* LaNi₄P₃ (No. 123): r2SCAN electric field gradient V_zz at La -1.59 ×10²¹ V/m², EFG asymmetry parameter η at the La site 0.00, La quadrupolar coupling magnitude 7.91 MHz, highest La NQR frequency 1.70 MHz, electric field gradient V_zz at Ni -1.60 ×10²¹ V/m², EFG asymmetry parameter η at the Ni site 0.27
* Al₂AsLa₅ (No. 140): r2SCAN saturation magnetization 0.012 T, spin polarisation at the Fermi level 2 %
* GaO₃V (No. 63), absolute temperature 300 K: r2SCAN+U lattice thermal conductivity 20 W m-1 K-1, phonon thermal conductivity of the isotopically pure crystal 20 W m-1 K-1, lattice thermal conductivity at a grain size of 100 nm 13 W m-1 K-1, phonon thermal diffusivity D_ph 6.7 mm²/s, ρc_v 2.99 MJ/(m³ K), heat-capacity-weighted relative anharmonic linewidth (% of phonon frequency) 1.2
* Ga₇LaPd₅ (No. 44): r2SCAN shortest Ga–Ga distance 2.49 angstrom, minimum palladium–gallium bond distance d_min 2.52 angstrom, minimum lanthanum–gallium bond distance d_min 3.03 angstrom
* Ge₃O₄ (No. 55): r2SCAN (remark: without LO-TO splitting) top zone-centre optical mode 700 1/cm
* Ca₂Ge₂K₂O₇ (No. 162): r2SCAN crystal density 3.66 g/cc, decomposition energy (negative if stable) 2 meV per atom, E_coh per atom 4.98 eV atom⁻¹
* TiFeCoSn (F-43m), neutral Sn-on-Co antisite, 32-atom cell: PBEsol+DMFT largest lasting magnetic moment of any d shell in the paramagnetic regime 0.970 μB, maximum short-time (τ = 0) d-shell moment 1.819 μB
* AuHfPt₂ (No. 123): r2SCAN DOS(E_F) 0.26 per eV per atom
* CdTe(110)/RbNdSe₂(101̄4): r2SCAN+rVV10 work of separation W_sep 0.386 J m⁻², shortest film–substrate distance 2.72 angstrom, interfacial dipole 0.874 eV
* Ba3Sc4O9 (R-3m), K on Ba's site, site 6c at 0 0 0.42, in the growth that favours it most: r2SCAN with HSE06 band edges (remark: further charges may be stable) formation energy (charge +1, Fermi level at VBM) 1.37 eV, formation energy (charge -1, Fermi level at VBM) 1.77 eV
* rhombohedral AlBiO₃: r2SCAN electron Fröhlich coupling constant 1.55, polaron binding energy E_pol (electron) 97 meV, electron-polaron mass m_pol 0.51 m₀, hole–LO-phonon Fröhlich coupling α_h 3.82, polaronic binding energy of a hole 248 meV, polaron effective mass m_p* (holes) 5.7 m₀
* Nb2O2IBr3 (P1): r2SCAN+D3(BJ) calculated energy band gap 1.05 eV
* triclinic MoO₄Zn(010) slab, O termination above 2 O and Mo, from the bulk band edges: HSE06 CBM depth below vacuum 4.60 eV
* CoNi (No. 62): r2SCAN lightness in the CIE L*a*b* color space 87, CIELAB a* 0.00, color parameter b* 1, colour coordinate C* (CIELAB) 1
* Ti5CuGa4 (P4/mmm): r2SCAN DOS(E_F) 0.49 per eV per atom
* MoRuV₂ (No. 123): r2SCAN (remark: metallic, and in good metals electrons carry most of the heat) Pugh's ratio B/G 2.15, longitudinal sound velocity 6.81 km s⁻¹, shear wave velocity 3.65 km s⁻¹, mean sound speed 4.08 km s⁻¹, Debye temperature 507 K, minimum phonon thermal conductivity 1.4 W m-1 K-1
* RuRh3Co2Al6 (P4/mmm), neutral Rh vacancy (next to 8 Al, 2 Co and 4 Rh), 48-atom cell, from the pure elements: r2SCAN+rVV10 (remark: doubtful: it includes the strain energy of another functional's geometry) energy of formation 2.69 eV
* C₆H₂₀CuMnO₁₆ (No. 2): r2SCAN+U+rVV10 n(C 2p) per atom summed over filled states 2.2, DOS-weighted average of E − E_VBM over occupied C 2p states -6.25 eV, n(O 2p) per atom summed over filled states 4.9, DOS-weighted average of E − E_VBM over occupied O 2p states -4.59 eV
* non-crystalline SiC₀.₀₆₇N₀.₀₅₆ (2.272 g/cm3): r2SCAN+rVV10 (remark: a learned potential made the glass) minimum thermal conductivity κ_min at 300 K from the Cahill model 1.1 W m-1 K-1, Cahill–Pohl κ_min in the high-temperature limit 1.3 W m-1 K-1, longitudinal wave velocity 7.71 km s⁻¹, transverse sound speed c_T 4.64 km s⁻¹
* Ni₃P₄RuY₂ (No. 115): r2SCAN ρλ along the worst axis 41.2 ×10⁻¹⁶ Ω m², current spin polarization 18 %
* AlCrMnNb (No. 216): r2SCAN DOS(E_F) 0.024 per eV per atom
* CoMg₁₄O₁₆V (No. 47), absolute temperature 600 K: r2SCAN+U 50% quantile of the κ_L-weighted phonon frequency distribution 99 1/cm, 90% quantile of the κ_L-weighted phonon frequency distribution 326 1/cm
* S₆ScTa₂ (No. 12): r2SCAN+rVV10 electric field gradient V_zz at Sc -1.26 ×10²¹ V/m², EFG asymmetry parameter η at the Sc site 0.41, Sc quadrupolar coupling magnitude 6.72 MHz, highest Sc NQR frequency 1.42 MHz, electric field gradient V_zz at Ta -11.9 ×10²¹ V/m², EFG asymmetry parameter η at the Ta site 0.35
* Sc4BiSb2Te (P2/m): r2SCAN+rVV10 modulus of elasticity in shear 42.4 GPa, Young modulus 106 GPa, Poisson coefficient 0.25, crystal density 6.18 g/cc, bulk modulus under hydrostatic loading 70.3 GPa, elastic anisotropy (universal index) 0.94